DFT results

Calculations on LaY14Zr in P4/mmm with r²SCAN yield a formation energy relative to the convex hull of 81 meV/atom, a cohesive energy of 4.13 eV/atom, a Fermi-level density of states of 1.04 per eV per atom, a bare linear specific-heat coefficient γb of 39.2 mJ/(mol K²) and a density ρ of 4.64 g/cm3.
With r²SCAN, we obtain for PrNi2 in Fd-3m a formation energy relative to the convex hull of 32 meV/atom, a Fermi-level density of states of 0.43 per eV per atom, a bare linear specific-heat coefficient γb of 3.00 mJ/(mol K²) and a density ρ of 8.82 g/cm3.
Calculations on Ti3CrAl2 in Cmmm with r²SCAN yield a formation energy relative to the convex hull of 45 meV/atom, a cohesive energy of 4.41 eV/atom, a Fermi-level density of states of 0.28 per eV per atom, a bare linear specific-heat coefficient γb of 4.02 mJ/(mol K²) and a density ρ of 4.54 g/cm3.
With r²SCAN, we obtain for MnAu12In3 in P4/mmm a formation energy relative to the convex hull of 33 meV/atom, a cohesive energy of 3.35 eV/atom, a Fermi-level density of states of 0.31 per eV per atom, a bare linear specific-heat coefficient γb of 11.7 mJ/(mol K²), a density ρ of 15.86 g/cm3 and an energy of formation including the spin-orbit interaction of -0.136 eV/atom.
Calculations on La5Pd5Ag2 in C2/m with r²SCAN yield a formation energy relative to the convex hull of 74 meV/atom, a cohesive energy of 4.49 eV/atom, a Fermi-level density of states of 0.61 per eV per atom, a bare linear specific-heat coefficient γb of 17.3 mJ/(mol K²) and a density ρ of 8.03 g/cm3.
With r²SCAN+rVV10, we obtain for Fr2Cr3Se6 in C2/m a formation energy relative to the convex hull of 26 meV/atom, a Fermi-level density of states of 0.32 per eV per atom, a bare linear specific-heat coefficient γb of 8.4 mJ/(mol K²), a density ρ of 5.90 g/cm3 and an energy of formation including the spin-orbit interaction of -0.980 eV/atom.
With r²SCAN, we obtain for BaSrGe2 in Pmc21 a formation energy relative to the convex hull of 30 meV/atom, a cohesive energy of 3.59 eV/atom, a Fermi-level density of states of 0.24 per eV per atom, a bare linear specific-heat coefficient γb of 2.28 mJ/(mol K²) and a density ρ of 5.00 g/cm3.
Calculations on Fe2Rh3Ir4 in C2/m with r²SCAN yield a formation energy relative to the convex hull of 46 meV/atom, a cohesive energy of 6.09 eV/atom, a Fermi-level density of states of 0.91 per eV per atom, a bare linear specific-heat coefficient γb of 19.35 mJ/(mol K²), a density ρ of 15.95 g/cm3 and an energy of formation including the spin-orbit interaction of -0.080 eV/atom.
Calculations on ScTi2W in P4/mmm with r²SCAN yield a formation energy relative to the convex hull of 114 meV/atom, a cohesive energy of 5.25 eV/atom, a Fermi-level density of states of 0.89 per eV per atom, a bare linear specific-heat coefficient γb of 8.36 mJ/(mol K²), a density ρ of 7.26 g/cm3 and an energy of formation including the spin-orbit interaction of 0.097 eV/atom.
Calculations on Hf2PdCu3Al2 in P3m1 with r²SCAN yield a formation energy relative to the convex hull of 27 meV/atom, a cohesive energy of 4.94 eV/atom, a Fermi-level density of states of 0.30 per eV per atom, a bare linear specific-heat coefficient γb of 5.60 mJ/(mol K²), a density ρ of 9.49 g/cm3 and an energy of formation including the spin-orbit interaction of -0.473 eV/atom.
With r²SCAN, we obtain for Au5Zn5Ga2 in P-1 a formation energy relative to the convex hull of 71 meV/atom, a cohesive energy of 2.66 eV/atom, a Fermi-level density of states of 0.28 per eV per atom, a bare linear specific-heat coefficient γb of 7.8 mJ/(mol K²), a density ρ of 11.86 g/cm3 and an energy of formation including the spin-orbit interaction of -0.162 eV/atom.
Calculations on SrPt4Sn in F-43m with r²SCAN yield a formation energy relative to the convex hull of 132 meV/atom, a cohesive energy of 5.22 eV/atom, a Fermi-level density of states of 0.55 per eV per atom, a bare linear specific-heat coefficient γb of 7.80 mJ/(mol K²), a density ρ of 14.36 g/cm3 and an energy of formation including the spin-orbit interaction of -0.555 eV/atom.
With r²SCAN, we obtain for Sr3Cu4Zn4 in Immm a formation energy relative to the convex hull of 44 meV/atom, a cohesive energy of 2.58 eV/atom, a Fermi-level density of states of 0.52 per eV per atom, a bare linear specific-heat coefficient γb of 13.4 mJ/(mol K²) and a density ρ of 5.51 g/cm3.
With r²SCAN, we obtain for Cs2AgZnF6 in I4/mmm a formation energy relative to the convex hull of 31 meV/atom, a cohesive energy of 3.51 eV/atom, a Fermi-level density of states of 0.11 per eV per atom, a bare linear specific-heat coefficient γb of 2.6 mJ/(mol K²) and a density ρ of 5.61 g/cm3.
Calculations on Sc2Mn3Al in C2 with r²SCAN yield a formation energy relative to the convex hull of 11 meV/atom, a cohesive energy of 3.82 eV/atom, a Fermi-level density of states of 0.97 per eV per atom, a bare linear specific-heat coefficient γb of 13.74 mJ/(mol K²) and a density ρ of 4.42 g/cm3.
With r²SCAN+rVV10, we obtain for BaSr3Ir2 in C2/m a formation energy relative to the convex hull of 36 meV/atom, a cohesive energy of 4.06 eV/atom, a Fermi-level density of states of 0.66 per eV per atom, a bare linear specific-heat coefficient γb of 9.36 mJ/(mol K²), a density ρ of 5.67 g/cm3 and an energy of formation including the spin-orbit interaction of -0.182 eV/atom.
Calculations on AuCr2Se4 in Fd-3m with r²SCAN yield a formation energy relative to the convex hull of 25 meV/atom, a cohesive energy of 3.54 eV/atom, a Fermi-level density of states of 0.38 per eV per atom, a bare linear specific-heat coefficient γb of 6.23 mJ/(mol K²), a density ρ of 6.82 g/cm3 and an energy of formation including the spin-orbit interaction of -0.607 eV/atom.
Calculations on Ca2PtCu3Sn4 in P-4m2 with r²SCAN yield a formation energy relative to the convex hull of 62 meV/atom, a cohesive energy of 3.88 eV/atom, a Fermi-level density of states of 0.42 per eV per atom, a bare linear specific-heat coefficient γb of 9.8 mJ/(mol K²), a density ρ of 7.29 g/cm3 and an energy of formation including the spin-orbit interaction of -0.411 eV/atom.
With r²SCAN, we obtain for CaMg5 in F-43m a formation energy relative to the convex hull of 43 meV/atom, a cohesive energy of 1.80 eV/atom, a Fermi-level density of states of 0.41 per eV per atom, a bare linear specific-heat coefficient γb of 5.82 mJ/(mol K²) and a density ρ of 1.74 g/cm3.
With r²SCAN, we obtain for Ca2Pt3Sb in R-3m a formation energy relative to the convex hull of 81 meV/atom, a cohesive energy of 4.93 eV/atom, a Fermi-level density of states of 0.35 per eV per atom, a bare linear specific-heat coefficient γb of 4.98 mJ/(mol K²), a density ρ of 10.95 g/cm3 and an energy of formation including the spin-orbit interaction of -0.943 eV/atom.
Calculations on LaCrFe11 in Imm2 with r²SCAN yield a formation energy relative to the convex hull of 85 meV/atom, a cohesive energy of 4.43 eV/atom, a Fermi-level density of states of 0.62 per eV per atom, a bare linear specific-heat coefficient γb of 19.1 mJ/(mol K²) and a density ρ of 7.45 g/cm3.
Calculations on V3Cr5 in Cmmm with r²SCAN yield a formation energy relative to the convex hull of 33 meV/atom, a cohesive energy of 3.90 eV/atom, a Fermi-level density of states of 0.87 per eV per atom, a bare linear specific-heat coefficient γb of 16.32 mJ/(mol K²) and a density ρ of 6.68 g/cm3.
With r²SCAN, we obtain for La2IrPdAg in P4/nmm a formation energy relative to the convex hull of 47 meV/atom, a cohesive energy of 5.05 eV/atom, a Fermi-level density of states of 0.33 per eV per atom, a bare linear specific-heat coefficient γb of 3.85 mJ/(mol K²), a density ρ of 9.40 g/cm3 and an energy of formation including the spin-orbit interaction of -0.626 eV/atom.
Calculations on ScMn2BC in Cmcm with r²SCAN yield a formation energy relative to the convex hull of 43 meV/atom, a cohesive energy of 5.27 eV/atom, a Fermi-level density of states of 0.41 per eV per atom, a bare linear specific-heat coefficient γb of 4.85 mJ/(mol K²) and a density ρ of 5.42 g/cm3.
Calculations on LaIn2Bi in P4/mmm with r²SCAN+rVV10 yield a formation energy relative to the convex hull of 19 meV/atom, a cohesive energy of 3.65 eV/atom, a Fermi-level density of states of 0.48 per eV per atom, a bare linear specific-heat coefficient γb of 4.52 mJ/(mol K²), a density ρ of 8.52 g/cm3 and an energy of formation including the spin-orbit interaction of -0.629 eV/atom.
With r²SCAN, we obtain for CaMgPd2In4 in Amm2 a formation energy relative to the convex hull of 36 meV/atom, a cohesive energy of 3.27 eV/atom, a Fermi-level density of states of 0.31 per eV per atom, a bare linear specific-heat coefficient γb of 5.76 mJ/(mol K²) and a density ρ of 7.04 g/cm3.
With r²SCAN, we obtain for TaNi2Au in I-4m2 a formation energy relative to the convex hull of 95 meV/atom, a cohesive energy of 5.33 eV/atom, a Fermi-level density of states of 0.67 per eV per atom, a bare linear specific-heat coefficient γb of 6.36 mJ/(mol K²), a density ρ of 14.97 g/cm3 and an energy of formation including the spin-orbit interaction of -0.187 eV/atom.
Calculations on YTh4S5 in I4/m with r²SCAN yield a formation energy relative to the convex hull of 14 meV/atom, a cohesive energy of 6.34 eV/atom, a Fermi-level density of states of 0.55 per eV per atom, a bare linear specific-heat coefficient γb of 12.9 mJ/(mol K²), a density ρ of 8.50 g/cm3 and an energy of formation including the spin-orbit interaction of -2.059 eV/atom.
Calculations on Ta2NbIn in P4/mmm with r²SCAN yield a formation energy relative to the convex hull of 44 meV/atom, a cohesive energy of 6.20 eV/atom, a Fermi-level density of states of 0.48 per eV per atom, a bare linear specific-heat coefficient γb of 4.52 mJ/(mol K²), a density ρ of 12.59 g/cm3 and an energy of formation including the spin-orbit interaction of -0.023 eV/atom.
With r²SCAN, we obtain for LaMgZn in P-62m a formation energy relative to the convex hull of 0.0 meV/atom, a cohesive energy of 2.66 eV/atom, a Fermi-level density of states of 0.85 per eV per atom, a bare linear specific-heat coefficient γb of 6.00 mJ/(mol K²) and a density ρ of 5.01 g/cm3.
With r²SCAN, we obtain for Ti8AgZn3 in P4/mmm a formation energy relative to the convex hull of 1 meV/atom, a cohesive energy of 3.88 eV/atom, a Fermi-level density of states of 0.78 per eV per atom, a bare linear specific-heat coefficient γb of 22.1 mJ/(mol K²) and a density ρ of 5.82 g/cm3.
Calculations on La6P2TeS3 in C2/m with r²SCAN+rVV10 yield a formation energy relative to the convex hull of 35 meV/atom, a cohesive energy of 5.85 eV/atom, a Fermi-level density of states of 0.40 per eV per atom, a bare linear specific-heat coefficient γb of 11.4 mJ/(mol K²), a density ρ of 5.65 g/cm3 and an energy of formation including the spin-orbit interaction of -2.162 eV/atom.